Computed values

Calculations on tetragonal CdPb<sub>2</sub>H<sub>6</sub> (I4/mmm) with rev-vdW-DF2 yield a cell volume (18 atoms) of 235.6 Å³.

Calculations on trigonal Zn<sub>2</sub>Ag<sub>2</sub>SrBa (P-3m1) with r2SCAN meta-GGA yield a cell volume of 164.4 Å³ and a number of formula units Z of 1.

Calculations on monoclinic Cu<sub>2</sub>MgSiS<sub>2</sub>Se<sub>2</sub> (C2) with DFT-LDA yield a cell volume of 312.5 Å³, a number of formula units Z of 2 and a volume per atom of 19.53 Å³.

Calculations on rhombohedral AlGa<sub>3</sub>In<sub>3</sub>Sb<sub>7</sub> (R3m) with DFT (PBEsol) yield a cell volume (hexagonal axes) of 1311 Å³ and a number of formula units Z of 3.

With r2SCAN meta-GGA, we obtain for orthorhombic SnAlGaMgO<sub>6</sub> (Pna2<sub>1</sub>) a cell volume of 426.8 Å³ and a number of formula units Z of 4.

Calculations on ZnGeTeO6 (P312) with r2SCAN meta-GGA yield a cell volume (Z = 1) of 97.02 Å³.

Calculations on tetragonal zirconia (P4<sub>2</sub>/nmc) with MS2 yield a cell volume (Z = 2) of 66.81 Å³.

With HSE06 hybrid DFT, we obtain for orthorhombic yttrium(III) telluride (Fddd) a cell volume of 2815 Å³ and a number of formula units Z of 16.

With mBEEF, we obtain for tetragonal AlIn<sub>2</sub>As<sub>2</sub>Sb (I-4m2) a cell volume (Z = 2) of 340.4 Å³.

Calculations on HgZnSe2 (R3m) with DFT (PBEsol) yield a cell volume (hexagonal axes, 12 atoms) of 306.8 Å³.

With DFT (PBEsol), we obtain for TiWGe2Si2 (F222) a cell volume (24 atoms) of 345.1 Å³.

Calculations on monoclinic AlIn<sub>3</sub>Sc<sub>4</sub>N<sub>8</sub> (Cm) with WC yield a cell volume of 368.0 Å³, a number of formula units Z of 2 and a volume per atom of 11.50 Å³.

With DFT (PBEsol), we obtain for rhombohedral CuNiSrSi (R3m) a cell volume (hexagonal axes) of 222.1 Å³ and a number of atoms in the cell of 12.

Calculations on monoclinic CrHfZr<sub>4</sub>N<sub>6</sub> (C2/m) with r2SCAN meta-GGA yield a cell volume (Z = 2) of 310.1 Å³.

With r2SCAN+rVV10, we obtain for monoclinic ZrAgRbTe<sub>2</sub>S (P2<sub>1</sub>/m) a cell volume (12 atoms) of 345.6 Å³.

With vdW-DF, we obtain for bcc rubidium a cell volume of 150.6 Å³ and a number of atoms in the cell of 2.

Calculations on monoclinic In<sub>3</sub>Zr<sub>2</sub>HfMg<sub>6</sub> (C2/m) with DFT (PBEsol) yield a cell volume (Z = 2) of 499.9 Å³.

Calculations on tetragonal TiInAg<sub>2</sub>CuSe<sub>4</sub> (P-42m) with DFT (PBEsol) yield a cell volume (9 atoms) of 230.2 Å³ and a volume per atom of 25.58 Å³.

Calculations on monoclinic PtHfTe<sub>4</sub> (P2/m) with DFT-LDA yield a cell volume of 160.2 Å³ and a number of formula units Z of 1.

With Stillinger-Weber (force field), we obtain for Cd2Hg3Te5 (R3m) a cell volume (hexagonal axes, 30 atoms) of 1014 Å³ and a volume per atom of 33.81 Å³.

Calculations on monoclinic In<sub>2</sub>AuAg<sub>3</sub>La<sub>2</sub>Mg<sub>2</sub> (C2) with DFT (PBEsol) yield a cell volume (20 atoms) of 462.1 Å³.

With r2SCAN+D3(BJ), we obtain for monoclinic C<sub>2</sub>H<sub>8</sub>NO<sub>2</sub>P (P2<sub>1</sub>/c) a cell volume of 460.7 Å³ and a number of formula units Z of 4.

Calculations on orthorhombic Pt<sub>5</sub>Ti (Cmmm) with BEEF-vdW yield a cell volume (Z = 2) of 188.4 Å³.

Calculations on monoclinic NbBa<sub>2</sub>TlO<sub>6</sub> (C2/m) with r2SCAN meta-GGA yield a cell volume of 299.2 Å³ and a number of formula units Z of 2.

Calculations on tetragonal NiZnAu<sub>12</sub>Nb<sub>2</sub> (I4/mmm) with DFT (PBEsol) yield a cell volume of 529.5 Å³ and a number of atoms in the cell of 32.

With MS-B86bl, we obtain for orthorhombic AuBa<sub>2</sub> (Amm2) a cell volume of 272.3 Å³ and a number of formula units Z of 2.

With PET-OMat-S (machine-learned potential), we obtain for orthorhombic SnCrAgSe<sub>4</sub> (Imma) a cell volume of 681.8 Å³ and a number of atoms in the cell of 28.

With r2SCAN+rVV10, we obtain for monoclinic Li<sub>12</sub>B<sub>2</sub>P<sub>6</sub>O<sub>16</sub> (P2<sub>1</sub>) a cell volume (Z = 2) of 733.7 Å³.

With DFT (PBE), we obtain for trigonal Sn<sub>3</sub>Ge<sub>5</sub> (P3m1) a cell volume of 454.1 Å³, a number of atoms in the cell of 16 and a volume per atom of 28.38 Å³.

Calculations on triclinic MoNbCo<sub>2</sub>O<sub>8</sub> (P1) with r2SCAN meta-GGA yield a cell volume of 145.3 Å³ and a number of atoms in the cell of 12.

Calculations on rhombohedral bismuth selenide (R-3m) with r2SCAN meta-GGA yield a cell volume (hexagonal axes) of 414.3 Å³ and a number of formula units Z of 3.

With r2SCAN+rVV10, we obtain for orthorhombic InScSe<sub>3</sub> (Cmc2<sub>1</sub>) a cell volume (Z = 4) of 530.8 Å³ and a volume per atom of 26.54 Å³.